DFT results

Q: What does DFT (r2SCAN) give for NiMgSi in No. 63?
A: The conventional cell volume is 319.7 Å³ and the number of atoms in the cell is 24.